DFT results

crystal  symmetry  functional  n(0)  electronic dielectric constant  refractive index at a wavelength of 589 nm  birefringence in the long-wavelength limit  refractive-index anisotropy at 589 nm  direct absorption edge (α = 1 μm⁻¹) [eV]
CuAsTeSe  R3m, no. 160  r2SCAN shifted to the HSE06 gap+SOC  4.26  18.1  3.33  0.802  0.636  0.76